1. In$_{6}$Cd$_{4}$Sb$_{12}$Te [I$\bar{4}$3m], temperature: 300, bands: hse06, carriers: electrons, doping: 19: phonons at Γ and the response to a field (r²SCAN) static permittivity, as AMSET was given it 12.7, polar phonon's effective energy 19 meV
2. ScInS3 [Cmc21]: phonons at Γ and the response to a field (r²SCAN) static permittivity, as AMSET was given it 11.9, polar phonon's effective energy 40 meV